compound & space group & system & theory & remark & result & lab value \\
\hline
orthorhombic Al$_{2}$Fe$_{3}$Mn & Cmmm, orthorhombic & - & DFT-r2SCAN & metallic, and in good metals electrons carry most of the heat & electronic thermal conductivity by Wiedemann Franz at 300 K (PBEsol) 26 W/(m K); bulk over shear modulus 1.94; longitudinal sound speed 6.03 km/s; transverse sound speed 3.33 km/s; mean sound speed 3.71 km/s; Debye temperature 474 K; minimum lattice thermal conductivity 1.3 W/(m K) & - \\
tetragonal WSi$_{2}$ & - & 300 K & DFT-r2SCAN & metallic, and in good metals electrons carry most of the heat; the lattice part leaves out scattering by electrons, so may be too high & electronic thermal conductivity by Wiedemann Franz at 300 K 71 W/(m K); lattice thermal conductivity (a) 26 W/(m K); lattice thermal conductivity (b) 26 W/(m K); lattice thermal conductivity (c) 37 W/(m K) & thermal conductivity = 46 W/(m K) (298 K), thermal conductivity = 45 W/(m K) (tetragonal) \\
orthorhombic PtPdLa$_{2}$ & Amm2, orthorhombic & - & DFT-r2SCAN & metallic, and in good metals electrons carry most of the heat & electronic thermal conductivity by Wiedemann Franz at 300 K 34 W/(m K); bulk over shear modulus 3.93; longitudinal sound speed 3.36 km/s; transverse sound speed 1.47 km/s; mean sound speed 1.66 km/s; Debye temperature 168 K; minimum lattice thermal conductivity 0.41 W/(m K) & - \\
orthorhombic SnZn$_{2}$Zr$_{2}$ & Cmmm, orthorhombic & - & DFT-r2SCAN & metallic, and in good metals electrons carry most of the heat & electronic thermal conductivity by Wiedemann Franz at 300 K 17 W/(m K); bulk over shear modulus 1.79; longitudinal sound speed 5.08 km/s; transverse sound speed 2.87 km/s; mean sound speed 3.20 km/s; Debye temperature 358 K; minimum lattice thermal conductivity 0.85 W/(m K) & - \\
tetragonal Ni$_{2}$ScSi$_{3}$ & I4/mmm, tetragonal & - & DFT-r2SCAN & metallic, and in good metals electrons carry most of the heat & electronic thermal conductivity by Wiedemann Franz at 300 K (PBEsol) 30 W/(m K); bulk over shear modulus 1.80; longitudinal sound speed 7.34 km/s; transverse sound speed 4.14 km/s; mean sound speed 4.61 km/s; Debye temperature 569 K; minimum lattice thermal conductivity 1.5 W/(m K) & - \\
orthorhombic Pt$_{2}$MgSc$_{2}$ & Immm, orthorhombic & - & DFT-r2SCAN & metallic, and in good metals electrons carry most of the heat & electronic thermal conductivity by Wiedemann Franz at 300 K 22 W/(m K); bulk over shear modulus 2.94; longitudinal sound speed 4.42 km/s; transverse sound speed 2.14 km/s; mean sound speed 2.41 km/s; Debye temperature 269 K; minimum lattice thermal conductivity 0.68 W/(m K) & - \\
hexagonal CuPtNb & P$\bar{6}$m2, hexagonal & - & DFT-r2SCAN & metallic, and in good metals electrons carry most of the heat & electronic thermal conductivity by Wiedemann Franz at 300 K 30 W/(m K); bulk over shear modulus 2.96; longitudinal sound speed 4.98 km/s; transverse sound speed 2.40 km/s; mean sound speed 2.70 km/s; Debye temperature 327 K; minimum lattice thermal conductivity 0.90 W/(m K) & - \\
tetragonal Al$_{7}$MgBa$_{2}$ & P$\bar{4}$m2, tetragonal & - & DFT-r2SCAN & metallic, and in good metals electrons carry most of the heat & electronic thermal conductivity by Wiedemann Franz at 300 K 31 W/(m K); bulk over shear modulus 1.32; longitudinal sound speed 5.56 km/s; transverse sound speed 3.41 km/s; mean sound speed 3.77 km/s; Debye temperature 387 K; minimum lattice thermal conductivity 0.82 W/(m K) & - \\
orthorhombic PtRhRuMo & Pmmm, orthorhombic & - & DFT-r2SCAN & metallic, and in good metals electrons carry most of the heat & electronic thermal conductivity by Wiedemann Franz at 300 K 35 W/(m K); bulk over shear modulus 1.82; longitudinal sound speed 6.08 km/s; transverse sound speed 3.42 km/s; mean sound speed 3.81 km/s; Debye temperature 466 K; minimum lattice thermal conductivity 1.2 W/(m K) & - \\
orthorhombic Ti$_{2}$ScN$_{3}$ & Immm, orthorhombic & - & DFT-r2SCAN & metallic, and in good metals electrons carry most of the heat & electronic thermal conductivity by Wiedemann Franz at 300 K 39 W/(m K); bulk over shear modulus 1.40; longitudinal sound speed 10.2 km/s; transverse sound speed 6.14 km/s; mean sound speed 6.79 km/s; Debye temperature 937 K; minimum lattice thermal conductivity 2.7 W/(m K) & - \\
orthorhombic Ti$_{6}$Ge$_{5}$ & Ibam, orthorhombic & 300 K & DFT-r2SCAN & metallic, and in good metals electrons carry most of the heat; the lattice part leaves out scattering by electrons, so may be too high & electronic thermal conductivity by Wiedemann Franz at 300 K 4.2 W/(m K); lattice thermal conductivity within one 100 nm grain (a) 4.4 W/(m K); lattice thermal conductivity within one 100 nm grain (b) 3.4 W/(m K); lattice thermal conductivity within one 100 nm grain (c) 4.7 W/(m K) & - \\